Q: What does r2SCAN give for Si$_2$CGe (space group No. 42) (uniaxially strained by -2.4% along [001])?
A: The longest Si bond length in the first coordination shell is 1.920 Å and the mean transverse strain ε$_{trans}$ is 0.584 %.